First-principles data

Formula  Space group  System  Functional  Remark  Result
GaAlN2  P3m1, No. 156  +2.4% biaxial strain in the (10-10) plane  BEEF-vdW  -  volume per atom 12 Å3/atom
Ni8Sn  I4/mmm, No. 139  -  r2SCAN + spin-orbit coupling  -  magnetocrystalline anisotropy energy per unit volume -0.46 MJ/m³; magneto-crystalline anisotropy energy E_MCA -0.037 meV per magnetic atom; spin part of the magnetisation 0.50 T
La3Ni4As4  Immm, No. 71  -  r²SCAN  -  DOS-weighted average of E − E_F over occupied As 4s states -11.53 eV; arsenic 4p occupation number per atom 3.7; DOS-weighted average of E − E_F over occupied As 4p states -3.82 eV
VCo2Ni8  C2/m, No. 12  -  r²SCAN  -  vanadium 3d density of states at the Fermi energy per eV per vanadium atom 0.97; cobalt 3d density of states at the Fermi energy per eV per cobalt atom 0.93; nickel 3d density of states at the Fermi energy per eV per nickel atom 0.74
α-Ga4GeO8  -  Ga-site Si, site 4i at 0.46 0 0.28, in the growth that favours it most  r2SCAN with HSE06 band edges  -  formation energy in the +1 charge state with the Fermi level at the valence band maximum -2.83 eV; formation energy in the 0 charge state with the Fermi level at the valence band maximum 1.38 eV
YPdPtAg  Pmmm, No. 47  -  r²SCAN  -  elastic modulus c44 53.0 GPa; elastic modulus c55 38.5 GPa; elastic modulus c66 79.2 GPa
CsUO2(SeO3)Cl  P21/c, No. 14  -  HSE  -  theoretical bandgap energy 4.1 eV
BiOsO4  P21/c, No. 14  -  HSE  -  magnetization M 0.0 μ_B/atom
Ti2FeCoSb2  R3m, No. 160  -  PBEsol+DMFT  -  theoretical bandgap energy 0.0 eV
BiAsTe3  P21/m, No. 11  -  HSE  -  theoretical smallest direct band-gap energy E_g,dir 1.13 eV
W2MoS6  P3m1, No. 156  p-type transport  r2SCAN + spin-orbit coupling  The undoped crystal's own electrons and holes change the coefficient by 10 μV/K or more up to 10¹⁸ per cm³ at 900 K, and the second set's often at heavier doping and lower temperature too. Those values hang on the gap, and on giving electrons and holes the same relaxation time. r2SCAN usually makes a gap too narrow. HSE06 gives these bands a gap of 1.35 eV  S at carrier concentration 1e+18 cm⁻³ and T = 300 K 463 uV/K; S at carrier concentration 1e+19 cm⁻³ and T = 300 K 267 uV/K; S at carrier concentration 1e+20 cm⁻³ and T = 300 K 94 uV/K; S at carrier concentration 1e+21 cm⁻³ and T = 300 K 36 uV/K
monolayer WSi2N4 on an Al (111) electrode  -  -  r2SCAN+rVV10  -  ideal work of separation (unrelaxed) 0.323 J/m²; interface distance d 3.526 Å; contact work function 4.131 eV; ΔE_vac on adding the sheet -0.473 eV